We ran r2SCAN+rVV10 on HoErTaB6 [P-6m2, hexagonal] and found that its unit cell volume is 95.40 Å³ and its number of atoms in the cell is 9. We ran DFT-PBE on HfZr3Se8 [C2/m, monoclinic] and found that its unit cell volume is 631.9 Å³ and its number of formula units Z is 2.